Calculated properties

[HSE] ScRh2Si2 in I4/mmm, No. 139: calculated electronic band gap = 0.00 eV
[r²SCAN] Ga5Al3P8 in Pm, No. 6, neutral aluminum vacancy (site 1 of 3), 32-atom cell (remark: doubtful: the moment doesn't fit the electron count, so bands are partly filled on this k-mesh): calculated largest spacing between adjacent energy levels near the Fermi level = 1.304 eV, calculated energy separation between the highest filled and lowest empty states = 0.000 eV
[r²SCAN] La3NiGaS7 in P63, No. 173: magnitude of e²qQ/h at the Ni site = 4.64 MHz, Ni NQR frequency ν_NQR (highest line) = 2.32 MHz, EFG Vzz (Ga) = -0.70 ×10²¹ V/m², ηQ(Ga) = 0.00, magnitude of e²qQ/h at the Ga site = 2.90 MHz, Ga NQR frequency ν_NQR (highest line) = 1.45 MHz
[r²SCAN] Zr2V3Ni in P63/mmc, No. 194: EFG Vzz (Zr) = -5.13 ×10²¹ V/m², ηQ(Zr) = 0.15, magnitude of e²qQ/h at the Zr site = 21.8 MHz, Zr NQR frequency ν_NQR (highest line) = 6.52 MHz, EFG Vzz (V) = -2.60 ×10²¹ V/m², ηQ(V) = 0.01
[r²SCAN] Mg6Rh5In in Immm, No. 71: incompressibility = 113 GPa
[GGA-PBEsol] ScPtNiGa in P63mc, No. 186: near-Fermi-level density of states (DOS, window half-width ≈ 0.2 eV) = 0.653 states/eV per atom, VRH shear modulus G = 47.17 GPa, Young's modulus (Voigt–Reuss–Hill average) = 128.0 GPa, second-order elastic constant C11 = 215.1 GPa, second-order elastic constant C12 = 136.7 GPa, second-order elastic constant C13 = 104.6 GPa
[r²SCAN] Sr3Sc2In9 in Immm, No. 71: average Sr Bader charge = 1.33 e, average Sc Bader charge = 1.34 e, average In Bader charge = -0.74 e
[r²SCAN+SOC] GeSb2Se4 in R3m, electrons (remark: The undoped crystal's own electrons and holes change the coefficient by 10 μV/K or more up to 10¹⁹ per cm³ at 300 K, up to 10²⁰ at 600 K and up to 10²⁰ at 900 K, and the second set's often at heavier doping and lower temperature too. Those values, of which some even have their sign reversed, hang on the gap, and on giving electrons and holes the same relaxation time. r2SCAN usually makes a gap too narrow. HSE06 gives these bands a gap of 0.08 eV): S (900 K, doping 1e+18 cm⁻³) = -6 μV K⁻¹, S (900 K, doping 1e+19 cm⁻³) = -25 μV K⁻¹, S (900 K, doping 1e+20 cm⁻³) = -148 μV K⁻¹, S (900 K, doping 1e+21 cm⁻³) = -98 μV K⁻¹
[GGA-PBEsol] Ta3W2N5 in P-6m2, No. 187, neutral nitrogen vacancy (site 3 of 3), 40-atom cell, from the pure elements: E_form = 3.91 eV
[r²SCAN] Y6Pd2Au in Immm, No. 71: Y 4d orbital occupancy per atom = 2.0, occupied Y 4d band center relative to the Fermi level = -1.57 eV, Pd 4d orbital occupancy per atom = 9.3, occupied Pd 4d band center relative to the Fermi level = -3.72 eV, Au 5d orbital occupancy per atom = 9.5, occupied Au 5d band center relative to the Fermi level = -4.77 eV
[r²SCAN+rVV10] NaCdAuTe2 in Pccm, No. 49: formation energy = -0.52 eV atom⁻¹
[GGA-PBEsol] Ag2InGaSSe3 in P1, No. 1: incompressibility = 53 GPa